Si₂CGe (space group Cm)
functional: DFT-r2SCAN
distance from silicon to the closest atom in its first coordination shell: 1.873 Å
distance from silicon to the furthest atom in its first coordination sphere: 2.324 Å